crystal  space group  system  functional  distance from calcium to the furthest atom in its first coordination sphere [Å]  relative volume change [%]
Ca₂Pt₂GaSn₃  Cm  under an applied pressure of 0.5 GPa  r²SCAN  3.840  -0.751